Calculated properties

Calculations on a (10-12) slab of ZrNiP (#194) with PET-MAD yield a transition-state energy for NH3 dissociation (MLIP energies and geometries) of -0.49 eV, a MLIP molecular adsorption energy of NH3 (MLIP-relaxed structures) of -1.27 eV and an E_ads(dissociated NH3, adjacent fragments, MLIP//MLIP) of -2.65 eV.